Compound, Symmetry, System, Theory, "Average lattice thermal conductivity at 300 K for a grain size of 20 nm (BTE, machine-learning potential) [W/mK]"
ScAlO3, C2/m, "temperature: 300, grain: 20", "Boltzmann equation in PET-MAD, on a structure that the potential relaxed and DFT didn't", 8.52